Computed values

LDA run on tetragonal stannous oxide finished: volume of the conventional unit cell (Z = 2) = 65.60 Å³
MACE-MPA-0+D3(BJ) (machine-learned potential) run on Cs2HgTe2 in Ibam, No. 72 finished: cell volume = 907.6 Å³, number of formula units Z = 4, volume per atom = 45.38 Å³
r2SCAN run on Ga4Hf3Sn2O16 in C2/m finished: unit cell volume (Z = 2) = 602.5 Å³
r2SCAN run on NaZnP in P4/nmm, No. 129 finished: conventional cell volume = 111.5 Å³, number of atoms in the cell = 6
r2SCAN run on Zn2GeTe4 in I-42m, No. 121 finished: conventional cell volume = 434.0 Å³, number of formula units Z = 2, volume per atom = 31.00 Å³
MEAM (force field) run on Pd in Fm-3m finished: conventional cell volume = 58.82 Å³, number of atoms in the cell = 4
rev-vdW-DF2 run on Sc6As2PSb3 in C2/m, No. 12 finished: unit-cell volume (24 atoms) = 539.5 Å³
MACE-MPA-0 (machine-learned potential) run on Sr6In2O in Fm-3m, No. 225 finished: unit cell volume = 1222 Å³, number of atoms in the cell = 36